* CuBe2GaTe4 (I-42m): r2SCAN+rVV10 unit cell volume 393.6 Å³, number of atoms in the cell 16
* rhombohedral ordered PbS0.5Se0.5 (R-3m): PET-MAD-S 1.6 (machine-learned potential) unit cell volume (hexagonal axes) 337.6 Å³, number of atoms in the cell 12
* tetragonal YbGa2Al2 (I4/mmm): SevenNet-0 (machine-learned potential) unit cell volume (10 atoms) 197.7 Å³
* BaLa8CoSi6O26 (P1): r2SCAN+U unit cell volume 580.4 Å³, number of atoms in the cell 42, volume per atom 13.82 Å³
* tetragonal Mg2TaPt3 (P4/mmm): HSE06 unit cell volume (6 atoms) 94.16 Å³
* hexagonal-diamond Ge (P63/mmc): PBE unit cell volume 95.80 Å³, number of atoms in the cell 4
* Ag2Se (Pn-3m): CHGNet 0.3.0 (machine-learned potential) unit cell volume 189.5 Å³, number of atoms in the cell 6
* tetragonal AgIn3As2Se2 (P-4m2): r2SCAN unit cell volume (Z = 1) 226.6 Å³
* Pb3ZnS4 (Pmm2): PBEsol unit cell volume (8 atoms) 195.1 Å³
* SiC (P-6m2): LDA unit cell volume 52.55 Å³, number of formula units Z 2
* BaLaAuTe3 (Pnma): r2SCAN+rVV10 unit cell volume 806.4 Å³, number of formula units Z 4, volume per atom 33.60 Å³
* D03-ordered Fe3Al: r2SCAN (remark: doubtful) unit cell volume (Z = 4) 192.6 Å³
* Ba2Sr2Cd4Si3Ge (I4mm): LDA unit cell volume 610.5 Å³, number of formula units Z 2, volume per atom 25.44 Å³
* ScBr2Cl (C2/m): HSE06+D3 unit cell volume 451.5 Å³, number of formula units Z 4
* cubic Ni2ZnAl (Fm-3m): r2SCAN unit cell volume (Z = 4) 186.4 Å³
* TmInN2 (R-3m): r2SCAN+rVV10 unit cell volume (hexagonal axes, 12 atoms) 156.4 Å³
* AgCuSn2 (P4/mmm): BLYP unit cell volume (4 atoms) 90.76 Å³
* hexagonal YHgPb (P6_3mc): HISS unit cell volume (6 atoms) 158.0 Å³
* Zn4HfSiO8 (I-4): PBEsol unit cell volume (28 atoms) 347.2 Å³
* monoclinic NiAu2GeO4 (P2/m): r2SCAN+U unit cell volume (8 atoms) 95.36 Å³, volume per atom 11.92 Å³
* orthorhombic Rh14SiGe (Fmm2): r2SCAN unit cell volume 877.5 Å³, number of formula units Z 4
* monoclinic Ra2AcBiO6 (C2/m): r2SCAN unit cell volume (Z = 2) 365.2 Å³
* tetragonal SrLa2Te2F4 (I4/mmm): PBEsol unit cell volume 368.4 Å³, number of atoms in the cell 18
* Pd3Ge2O5 (Cmmm): r2SCAN unit cell volume 247.6 Å³, number of atoms in the cell 20, volume per atom 12.38 Å³